At the PBEsol level, LaCuSb2O7Cl in P4/mmm (remark: another spin order may be lower) shows a magnetic moment of 1.08 μB per formula unit. At the r2SCAN+U+rVV10 level, Ni2(SeO3)(SeO4) in Cm shows a magnetic moment of 0.00 μB per formula unit. According to optB88-vdW, CrSi in P213 has a magnetic moment of 0.27 μB per formula unit. According to r2SCAN, Zr4V5Mo3 in P-6m2 has a magnetic moment of 1.21 μB per formula unit. According to r2SCANh, Ca7CuZn8O16 in P2_1 (remark: the magnetic order is undecided) has a magnetic moment of 1.00 μB per formula unit. At the r2SCAN level, Mn5Co3N in P4/mmm shows a magnetic moment of 13.21 μB per formula unit. According to r2SCAN, CaMgN in R-3m has a magnetic moment of 0.00 μB per formula unit. At the PBEsol level, ThIr2P2 in P4/nmm shows a magnetic moment of 0.00 μB per formula unit. According to r2SCANh, AgIn8Al7O24 in P-6m2 has a magnetic moment of 0.00 μB per formula unit. According to r2SCAN+rVV10, Li5Nb5Rh5Tl2In3 in R3m has a magnetic moment of 0.00 μB per formula unit. At the r2SCAN+U+rVV10 level, Tl2CdMnCl6 in R-3 shows a magnetic moment of 0.00 μB per formula unit. According to r2SCAN+U, K2LiNiCl6 in R-3m has a magnetic moment of 1.0 μB per formula unit. At the LDA level, UIr in P21/c (remark: another spin order may be lower) shows a magnetic moment of 0.84 μB per formula unit. At the r2SCAN level, Sc3Ti4Ge2N10 in P-3m1 shows a magnetic moment of 0.00 μB per formula unit. According to r2SCAN, Fe3CuAl4 in P1 (remark: the magnetic order is undecided) has a magnetic moment of 0.00 μB per formula unit. According to PBE, LaCo2 in P6/mmm has a magnetic moment of 0.00 μB per formula unit. According to r2SCAN+rVV10, Ac2BiSbO2 in P-4m2 has a magnetic moment of 0.00 μB per formula unit. According to r2SCAN+U, TlFe2CrO6 in R3 has a magnetic moment of 3.0 μB per formula unit. At the r2SCAN level, Na3Mn2Sn2 in P6/mmm shows a magnetic moment of 8.99 μB per formula unit. According to PBEsol, Ag2Mn2TiSe6 in P-31m (remark: another spin order may be lower) has a magnetic moment of 7.51 μB per formula unit. According to r2SCAN, FeZn in P4/nmm has a magnetic moment of 0.00 μB per formula unit. At the r2SCAN+rVV10 level, RbLi11TaSb3S16 in P21 shows a magnetic moment of 0.00 μB per formula unit. At the r2SCAN level, calcite-type YbBO3 (remark: the magnetic order is undecided) shows a magnetic moment of 1.0 μB per formula unit. According to r2SCAN+rVV10, InCrNbO7 in P-3 has a magnetic moment of 0.00 μB per formula unit.